Fe2NiAl [F-43m] was studied in DFT (r2SCAN), where its unit cell volume (16 atoms) equals 185.6 Å³ and its volume per atom equals 11.60 Å³. Within hybrid DFT (HSE06), PbSe2 [Fd-3m] is found to have a cell volume V of 1427 Å³, a number of formula units Z of 16 and a volume per atom of 29.72 Å³. Cs₂TaBr₄I₂ [#139] was studied in SevenNet-l3i5 (machine-learned potential), where its cell volume (18 atoms) equals 742.8 Å³. Within DFT (r2SCAN), TiCo₅ [#65] (remark: doubtful) is found to have a unit cell volume of 136.9 Å³ and a number of formula units Z of 2. Hf₂ZrS₆ [#162] was studied in PBE+D3(BJ), where its cell volume V (Z = 1) equals 194.4 Å³. Within PBE+D3(BJ), HfZrTi2Se8 [P2/m] is found to have a volume of the unit cell of 267.7 Å³ and a number of formula units Z of 1. CsZnSb₂ [#14] was studied in DFT (r2SCAN), where its cell volume V equals 601.4 Å³, its number of atoms in the cell equals 16 and its volume per atom equals 37.59 Å³. Within r²SCAN+D4, CH₄SCl₄ [#2] is found to have a unit cell volume (20 atoms) of 341.4 Å³. Within DFT (r2SCAN), Co5Ga2C [Cmmm] is found to have a conventional cell volume (32 atoms) of 348.5 Å³. ZrGeTe [#129] was studied in DFT (r2SCAN), where its unit cell volume (6 atoms) equals 143.2 Å³. Within r²SCAN+rVV10, C4H10N4Si [P21] is found to have a unit cell volume of 375.1 Å³, a number of atoms in the cell of 38 and a volume per atom of 9.870 Å³. Tl3OCl [Pm-3m] was studied in hybrid DFT (HSE06), where its volume of the conventional unit cell (5 atoms) equals 147.2 Å³. wolframite-type FeWO₄ was studied in r²SCAN+U, where its volume of the conventional unit cell equals 135.2 Å³ and its number of formula units Z equals 2. Within SevenNet-0 (machine-learned potential), Li₂TlAsS₄ [#121] (remark: doubtful: it relaxed to a cell whose proportions differ from the given one's by over 8%) is found to have a volume of the unit cell (Z = 2) of 367.5 Å³. RbMnVF₆ [#149] was studied in MACE-MPA-0 (machine-learned potential), where its volume of the unit cell equals 168.9 Å³ and its number of formula units Z equals 1. Tm₂CuO₄ [#64] was studied in DFT (r2SCAN), where its unit cell volume equals 336.3 Å³ and its number of atoms in the cell equals 28.